First-principles data

Task: estimate the DFT-r2SCAN result for Cs2Zr(IO3)6 (R-3, rhombohedral).
Answer: NN I–O separation 1.80 Å, NN Zr–O separation 2.08 Å and NN Cs–O separation 3.15 Å

Q: What does DFT-r2SCAN give for LaScCo4B4 (P4/mmm, tetragonal)?
A: The NN Co–B separation is 1.96 Å, the dNN(B–B) is 2.03 Å, the NN Sc–B separation is 2.69 Å and the NN La–B separation is 3.05 Å.

Task: estimate the DFT-r2SCAN result for TiRh4In3 (I4/mmm, tetragonal).
Answer: NN Rh–In separation 2.71 Å and NN Ti–Rh separation 2.71 Å

Q: What does DFT-r2SCAN give for Sc2RuIr (Fm-3m, cubic)?
A: The NN Sc–Ir separation is 2.77 Å and the NN Sc–Ru separation is 2.77 Å.

Q: What does DFT-r2SCAN give for Ti6In2N (P4/mmm, tetragonal)?
A: The NN Ti–N separation is 2.07 Å, the NN Ti–In separation is 2.93 Å and the dNN(Ti–Ti) is 2.93 Å.

Task: estimate the r2SCAN+rVV10 result for Cs2CdTe2 (Ibam, orthorhombic).
Answer: NN Cd–Te separation 2.87 Å and NN Cs–Cd separation 3.84 Å

Q: What does DFT-r2SCAN give for NiIr5Ga4 (P4/mmm, tetragonal)?
A: The NN Ir–Ga separation is 2.57 Å and the NN Ni–Ir separation is 2.58 Å.

Q: What does DFT-r2SCAN give for K2NHS2O6 (C2/c, monoclinic)?
A: The NN N–H separation is 1.01 Å, the NN S–O separation is 1.45 Å and the NN K–O separation is 2.69 Å.

Q: What does DFT-r2SCAN give for Ta2Nb4C3P3 (C2/c)?
A: The NN Ta–C separation is 2.20 Å, the NN Nb–C separation is 2.23 Å and the NN Ta–P separation is 2.57 Å.

Task: estimate the DFT-r2SCAN result for Ti3CuC (Pm-3m, cubic).
Answer: NN Ti–C separation 2.06 Å and NN Ti–Cu separation 2.91 Å

Q: What does DFT-r2SCAN give for Zr5Al2C3 (R-3m)?
A: The NN Zr–C separation is 2.26 Å and the NN Zr–Al separation is 3.05 Å.

Task: estimate the r2SCAN+rVV10 result for LaInGeS4 (P21, monoclinic).
Answer: NN Ge–S separation 2.20 Å, NN La–S separation 2.93 Å and NN In–S separation 2.99 Å